Simulation summary

| Crystal | Space group | System | Method | Result |
|---|---|---|---|---|
| NaLiAl₂Se₄ | C222₁ | (110) surface plane, 13.2 Å thick layer | PBEsol | mean nearest-neighbour distance 2.418 Å; slab thickness between the outermost nuclei 11.07 Å; shortest nearest-neighbor distance 2.304 Å |
| zinc-blende indium(III) antimonide | - | (110) surface plane, 7.0 Å thick layer | PBE | mean nearest-neighbour distance 2.866 Å; slab thickness between the outermost nuclei 5.234 Å; shortest nearest-neighbor distance 2.853 Å |
| Ge5Si3 | P3m1 | +1.5% biaxial strain in the (0001) plane, other dimensions held | PBE | mean nearest-neighbour distance 2.441 Å; shortest Si–X distance (X in the first shell) 2.424 Å; longest center-to-vertex distance in the Si coordination polyhedron 2.462 Å |
| SrHgO₂ | R3̄m | biaxially strained by +1.5% in the (0001) plane, cell otherwise fixed | r2SCAN | mean nearest-neighbour distance 2.130 Å; shortest Sr–X distance (X in the first shell) 2.554 Å; longest center-to-vertex distance in the Sr coordination polyhedron 2.554 Å |
| vacancy-ordered double perovskite Rb2PtCl6 | Fm-3m | on the lattice of Cs2PtCl6 | r2SCAN | mean nearest-neighbour distance 2.633 Å; average Rb-site bond length (12 nearest neighbors) 3.655 Å |
| rock-salt yttrium monosulphide | - | biaxially strained by +1.6% in the (001) plane, cell otherwise fixed | PBEsol | mean nearest-neighbour distance 2.729 Å; shortest S–X distance (X in the first shell) 2.729 Å; longest center-to-vertex distance in the S coordination polyhedron 2.773 Å |
| zinc-blende cadmium(II) sulfide | - | biaxially strained by +2.25% in the (110) plane, cell otherwise fixed | PBEsol | mean nearest-neighbour distance 2.556 Å; shortest S–X distance (X in the first shell) 2.556 Å; longest center-to-vertex distance in the S coordination polyhedron 2.563 Å |
| WNbMo2 | Fm-3m | on the lattice of TaNbMo2 | PBEsol | mean nearest-neighbour distance 2.767 Å; average W-site bond length (8 nearest neighbors) 2.767 Å |
| orthorhombic osmium diboride | Pmmn | biaxially strained by +2.4% in the (010) plane, cell otherwise fixed | PBEsol | mean nearest-neighbour distance 1.950 Å; shortest Os–X distance (X in the first shell) 2.199 Å; longest center-to-vertex distance in the Os coordination polyhedron 2.345 Å |
| zirconium monosulfide | P6̄m2 | cell parameters taken from TiS | PBEsol | mean nearest-neighbour distance 2.449 Å; average Zr-site bond length (6 nearest neighbors) 2.449 Å |
| Gd₂RuMnO₆ | Fm3̄m | cell parameters taken from La₂RuMnO₆ | LDA | mean nearest-neighbour distance 2.045 Å; average Gd-site bond length (12 nearest neighbors) 2.711 Å |
| Hf₃ZrTa₂N₆ | C2 | +2.4% uniaxial deformation along [001], cell otherwise fixed | PBE | mean nearest-neighbour distance 2.242 Å; shortest Hf–X distance (X in the first shell) 2.245 Å; longest center-to-vertex distance in the Hf coordination polyhedron 2.319 Å |
| delta-titanium mononitride | - | +3.6% uniaxial deformation along [001], cell otherwise fixed | PBEsol | mean nearest-neighbour distance 2.102 Å; shortest Ti–X distance (X in the first shell) 2.102 Å; longest center-to-vertex distance in the Ti coordination polyhedron 2.178 Å |
| Ga₂AlAs₃ | Imm2 | (010) surface plane, 6.0 Å thick layer | PBEsol | mean nearest-neighbour distance 2.454 Å; slab thickness between the outermost nuclei 4.481 Å; shortest nearest-neighbor distance 2.442 Å |
| PtSn4 | Ccce | (001) surface, 9.6 Å film | LDA | mean nearest-neighbour distance 2.665 Å; slab thickness between the outermost nuclei 8.425 Å; shortest nearest-neighbor distance 2.624 Å |
| CuAu-ordered Ga₂PAs | - | biaxially strained by +2.25% in the (001) plane, cell otherwise fixed | PBEsol | mean nearest-neighbour distance 2.424 Å; shortest Ga–X distance (X in the first shell) 2.410 Å; longest center-to-vertex distance in the Ga coordination polyhedron 2.467 Å |